| crystal | symmetry | theory | result |
|---|---|---|---|
| Rb2Ni(SO4)2·6H2O | P21/c | r2SCAN+U | rms displacement of O along the a axis at 298 K 0.158 angstrom; rms vibrational amplitude of O in the b direction at 298 K 0.153 angstrom; √⟨u_c²⟩ of O at 298 K 0.155 angstrom |
| VWCr2 | Fm-3m | DFT (r2SCAN) | interband contribution to ε_2 at 0.5 eV 33; interband contribution to ε_2 at 0.75 eV 22; interband contribution to ε_2 at 1 eV 20; interband contribution to ε_2 at 1.25 eV 22; interband contribution to ε_2 at 1.5 eV 21; interband contribution to ε_2 at 2 eV 34 |
| K2LuIrO6 | Fm-3m | DFT (r2SCAN) | average Bader charge of K 0.85 e; average Bader charge of Lu 2.23 e; average Bader charge of Ir 2.48 e; average Bader charge of O -1.07 e |
| KMgPO4·6H2O | Pmn21 | r2SCAN+rVV10 | energy above the convex hull 0.0 meV per atom; atomization energy per atom 4.07 eV atom⁻¹; mass density 1.94 g/cc |